At the PET-OMAD-S (machine-learned potential) level, In5N4As (I-4m2) shows a lowest zone-center optical phonon frequency (negative if imaginary) of 44.86 cm-1. At the DFT-r2SCAN level, the La-Au-Ga compound La3Au4Ga7 (C2/m) shows an ε″ (interband, 3 eV) of 10 and an ε″ (interband, 5 eV) of 7.5. According to DFT-r2SCAN, CsPbAsO4 (P21/m) has a hole effective mass along [100] of 2.3 m₀, a hole eff. mass (b direction) of 2.7 m₀ and a hole effective mass perpendicular to the ab plane of 20 m₀. According to r²SCAN+rVV10, Cs3Re2NCl10 (I4/mmm) has a me* of 4.90 m₀. According to DFT-r2SCAN, the barium iridium vanadium oxide BaIrV2O8 (P-3) has a spacing between the uppermost valence band and the next one of like spin of 0.13 eV. At the rev-vdW-DF2 level, the (110) surface of Mg3PtPd (Cmcm) (8.8 Å film) (remark: doubtful: it includes the strain energy of another functional's geometry) shows a surface formation energy of 1.2 J/m². When unstrained TiSe2 (P-3m1) is measured, the refractive index is 5.92. According to MS2, 1T-TiSe2 (+0.75% axial strain in the [1-100] direction) has a R(589 nm) of 38.68 %, an optical constant n at 589 nm of 2.054, a k at 589 nm of 2.018, an optical constant n at 193 nm of 1.052 and a k at 193 nm of 1.584. According to DFT-r2SCAN, thortveitite-type Cd2V2O7 has an effective mass of holes at 23° to the ab-plane normal of 1.1 m₀, a hole eff. mass (b direction) of 3.7 m₀ and a valence-band hole effective mass at an angle of 23° to a of 6.9 m₀. According to r²SCAN+rVV10, C11H23FeN2SSi2 (P-1) has a K/μ of 1.98, a longitudinal sound velocity of 3.42 km/s, a vt of 1.88 km/s, a Debye velocity of 2.09 km/s, a Debye temp. of 293 K and a minimal lattice thermal conductivity (k_min) of 0.88 W/m-K. At the DFT-HSE06 level, the manganese selenide MnSe (P63/mmc) (spin spiral, turn angle 90°) shows a magnetic moment per atom of 0.0 μB/atom. At the WC level, L12 Au3Cu (-3% axial strain in the [111] direction) shows an applied uniaxial stress (σ > 0 for tension) of -3.783 GPa. According to HSEsol, the Mn-Ga compound MnGa (P213) (P = 15 GPa) has a magnetic moment per atom of 1.6 μB/atom. At the DFT-r2SCAN level, the Ta-Nb-Mo compound TaNb4Mo3 (P4/mmm) shows a C11 of 358 GPa, a C12 of 139 GPa, a C13 of 145 GPa, a C33 of 344 GPa, a C44 of 45.7 GPa and a C66 of 44.4 GPa. At the r²SCAN+rVV10 level, V(110) deposited on Zr-ended CaZrO3(010) (remark: this method failed a lab check: a work of adhesion's change between two substrates) shows an interfacial cleavage energy of 2.28 J/m², an adhesion work (no more than twice the surface energy of the metal) of 2.28 J/m² and an equilibrium wetting angle θeq of 103 degrees. According to r²SCAN+rVV10, C4H9NOS2 (P-1) has an effective mass of electrons at an angle of 21° to the crystallographic b axis of 1.8 m₀, an electron effective mass along a direction 17° from [111] of 2.3 m₀ and an electron effective mass along a direction 15° from [1−1−1] of 8.5 m₀. According to DFT-r2SCAN, the (11-21) surface plane of Th-Ni-In compound ThNiIn (P-62m) (NiIn termination above Th) has an electron work function of 3.9 eV. At the r²SCAN+rVV10 level, C19H17Cl2PPd (P-1) shows a chlorine 3p occupation number per atom of 5.5 and a chlorine 3p band centre (filled states only, valence band top at zero) of -2.18 eV. According to r²SCAN shifted to the HSE06 gap + spin-orbit coupling, the rubidium silver neptunium oxide Rb2AgNp3O12 (R-3m) has a theoretical absorption threshold measured from the band-gap energy of 0.26 eV, an E_onset (direct absorption, α = 10/μm) of 2.93 eV, an α at 589 nm (direct transitions only) of 0.00 per μm and a η_max of an ideal 0.5 μm thick solar cell (direct transitions only) of 15.0 %. According to DFT-r2SCAN, Co0.74B0.19C0.07 metallic glass (remark: a learned potential made the glass) has a ρ of 8.21 g/cm3. According to r²SCAN + spin-orbit coupling, MoNi12Ga3 (P4/mmm) has a spin magnetization of 0.08 T. At the DFT-r2SCAN level, the mercury plutonium oxide Hg2PuO5 (C2/c) shows a μ0M of 0.19 T. According to DFT-r2SCAN, LaNi2Al (Pmma) has an electronic density of states at the Fermi level N(EF) of 0.46 per eV per atom. At the DFT-PBEsol level, the ruthenium iridium cobalt silicide Ru4IrCoSi2 (P-4m2) shows a ΔHf of -0.1 eV per atom. At the DFT-HSE06 level, the thallium bismuth manganese oxide TlBiMn2O6 (R3) shows a theoretical direct band gap of 1.03 eV and a theoretical Eg (with SOC) of 0.78 eV.